DFT results

monoclinic PbCaSr2Se4 (P2/m, no. 10) was studied in r²SCAN+rVV10, where its energy separation between the two highest valence bands equals 0.53 eV.
hexagonal ZnO (11-20) deposited on cubic ZnS (100) was studied in HSE (remark: this method missed its lab check), where its valence band step from ZnS to ZnO equals -0.41 eV and its conduction band step from ZnS to ZnO equals -1.29 eV. In experiments on the interface of ZnS with ZnO, the valence band offset is 1.7 eV (ZnS's edge is the higher, film, 298 K, UPS) and the conduction band offset is 2.15 eV (ZnS's edge is the higher, film, 298 K, derived from measured valence offset and bandgap difference, UPS plus bandgaps).
Within HSE, normal spinel magnesium aluminate is found to have a calculated bandgap energy of 7.18 eV.
tetragonal UBaON2 (P4/mmm, no. 123) was studied in r²SCAN, where its cell volume per atom equals 16.2 Å³ per atom.
cubic AlMoTiHf (F-43m, no. 216) was studied in r²SCAN, where its DOS at EF equals 0.66 per eV per atom.
Within r²SCAN, orthorhombic As3P (Pmm2, no. 25) is found to have a mean imaginary dielectric constant ε₂ due to interband transitions at wavelengths of 800 to 2500 nm of 39.
Within r²SCAN, tetragonal FeK2CsH6 (I4/mmm, no. 139) is found to have a cell volume per atom of 15.2 Å³ per atom.
Electron transport in monoclinic BaBOF3 (P21/c, no. 14) was studied in HSE06 + SOC, where its maximum S²σ/τ at room temperature for abs(S) ≥ 100 μV/K equals 2.9 ×10¹⁰ W/(m K² s).
orthorhombic PtNi4Co2Mn (Fmm2, no. 42) was studied in r²SCAN, where its calculated bandgap energy equals 0.00 eV.
Within r²SCAN, trigonal Ge2Te3 (P-31m, no. 162) is found to have a cell volume per atom of 30.8 Å³ per atom.
Within r²SCAN+rVV10, the (010) face of monoclinic HgCu2SiTe3S (Cm, no. 8) (CuTe-terminated, with HgSiTeS beneath, from the bulk band edges) is found to have an E_vac − E_CBM of 4.88 eV.
CuCo4AlSe8 (F-43m) (at 300 K) was studied in r²SCAN, where its 50% thermal conductivity accumulation frequency at 100 nm grain size equals 65 1/cm and its 90% thermal conductivity accumulation frequency at 100 nm grain size equals 139 1/cm.